Within r2SCAN, AgCaMgSn$_2$ (I$\bar{4}$m2) (remark: metallic, and in good metals electrons carry most of the heat) is found to have a K/G of 2.22, a longitudinal speed of sound of 3.91 km/s, a transverse acoustic velocity of 2.07 km/s, an average acoustic velocity of 2.32 km/s, a T$_{Debye}$ of 235 K and a minimal lattice thermal conductivity (k$_{min}$) of 0.52 W/m-K.
GeNbO$_4$ (Cmmm) (+1% biaxial strain parallel to (001)) was studied in PBEsol, where its density of states within about 0.2 eV of the Fermi energy equals 0.265 states/eV per atom, its strain energy per atom equals 2.652 meV per atom and its average in-plane stress (tensile positive) equals 4.288 GPa.
trigonal silver fulminate (AgCNO) was studied in r2SCAN, where its V$_{zz}$(Ag) equals -17.9 ×10²¹ V/m², its Ag-site field-gradient asymmetry parameter equals 0.20, its V$_{zz}$(C) equals -1.38 ×10²¹ V/m², its C-site field-gradient asymmetry parameter equals 0.57, its V$_{zz}$(O) equals 22.9 ×10²¹ V/m² and its O-site field-gradient asymmetry parameter equals 0.08.
MoRh$_6$Sc (P4/mmm) was studied in r2SCAN, where its spectral extent of optical hyperbolicity equals 0.00 eV and its average interband contribution to Im(ε) in the 800–2500 nm range equals 59.
KO$_8$RbRe$_2$ (C2/m) was studied in r2SCAN, where its hole effective mass at 8° from the c* axis equals 3.4 mₑ, its b-axis hole effective mass equals 8.5 mₑ and its hole effective mass at 8° from the a axis equals 8.7 mₑ.
LiN$_3$ (R$\bar{3}$m) was studied in PBEsol (remark: doubtful: the cell is unstable against strain in DFT), where its elastic modulus C$_{11}$ equals 57.94 GPa, its elastic modulus C$_{12}$ equals 18.77 GPa, its elastic modulus C$_{13}$ equals 17.52 GPa, its elastic modulus C$_{33}$ equals 166.2 GPa and its elastic modulus C$_{44}$ equals -16.76 GPa.
Within r2SCAN, the La$_{\mathrm{Hf}}$-Sr$_{\mathrm{Hf}}$ associate in HfO$_4$Zr (Pc) (ordered arrangement of the alloy atoms) is found to have a pairing energy ((La$_{\mathrm{Hf}}$-Sr$_{\mathrm{Hf}}$)$^{×}$ from La$_{\mathrm{Hf}}^{×}$ + Sr$_{\mathrm{Hf}}^{×}$, > 0 is attractive) of 0.19 eV and a pairing energy ((La$_{\mathrm{Hf}}$-Sr$_{\mathrm{Hf}}$)′′′ from La$_{\mathrm{Hf}}$′ + Sr$_{\mathrm{Hf}}$′′, > 0 is attractive) of -0.45 eV.
Within PET-OMat-S (machine-learned potential), RbTlCu2H4 (F-43m) is found to have a lowest optical phonon frequency at Γ (imaginary shown as negative) of 63.18 cm^-1.
Se substituting for Te (3-fold site) in hexagonal Sb2Te (P-3m1) (16.7% Se) was studied in LDA (remark: doubtful), where its density of states within about 0.4 eV of the Fermi energy equals 0.169 states/eV per atom.
AgFePdPt (P4mm) was studied in r2SCAN, where its ħω_p equals 6.08 eV, its root-mean-square Fermi velocity equals 6.69 ×10⁵ m/s, its bulk resistivity × electron mean free path equals 11.1 ×10⁻¹⁶ Ω m², its ω$_p$,min equals 5.95 eV, its ω$_p$,max equals 6.35 eV and its best-axis ρλ equals 10.4 ×10⁻¹⁶ Ω m².
Ba2Cu3AlGe4 (P-4m2) was studied in r2SCAN, where its D(E$_F$) equals 0.39 per eV per atom.
In$_6$Pd$_4$Sr (I$\bar{4}$2m) was studied in r2SCAN, where its R at λ = 450 nm equals 58 %, its R at λ = 550 nm equals 61 %, its R at λ = 633 nm equals 56 % and its R at λ = 650 nm equals 55 %.
Within HSE06, Bi3Cu2Sb3O14 (R-3m) is found to have a theoretical energy gap of 1.76 eV.
Within r2SCAN, a (010)-oriented surface of BaSi$_2$ (C2/m) (d$_{slab}$ = 4.2 Å) is found to have a WF of 3.89 eV.
Within r2SCAN+rVV10 shifted to the HSE06 gap, Sr5CaSe6 (C2/m) is found to have a photon energy at which the direct absorption coefficient reaches 1 μm⁻¹ of 3.69 eV, a theoretical absorption edge offset above E$_g$ of 0.64 eV, a photon energy at which the direct absorption coefficient reaches 10 μm⁻¹ of 3.83 eV, a coefficient of direct absorption for 589 nm light of 0.00 per μm and an ideal solar cell efficiency η (thickness L = 0.5 μm, direct absorption) of 0.5 %.
AgHf$_2$Pd$_3$Zr$_6$ (P4/mmm) was studied in r2SCAN, where its R at λ = 450 nm equals 58 %, its R at λ = 550 nm equals 60 %, its R at λ = 633 nm equals 63 % and its R at λ = 650 nm equals 63 %.